| compound | symmetry | method | heat capacity Cv at 50 K [J/(mol K)] | heat capacity Cv at 100 K [J/(mol K)] | heat capacity Cv at 200 K [J/(mol K)] | heat capacity Cv at 298 K [J/(mol K)] | heat capacity Cv at 600 K [J/(mol K)] | heat capacity Cv at 1000 K [J/(mol K)] |
|---|---|---|---|---|---|---|---|---|
| Sr₂CuO₂Cl | R3̄m, no. 166 | DFT-r2SCAN | 42.0 | 82.2 | 116.4 | 130.8 | 144.0 | 147.6 |
| olivine MgMnSiO₄ | - | r2SCAN+U | 11.2 | 42.7 | 93.1 | 121.8 | 156.1 | 167.3 |
| BaCoV₂O₈ | P3̄, no. 147 | r2SCAN+U | 40 | 95 | 174 | 218 | 271 | 288 |
| K₄IrO₄ | C2/m, no. 12 | DFT-r2SCAN | 59.4 | 121.5 | 172.8 | 194.4 | 215.1 | 221.4 |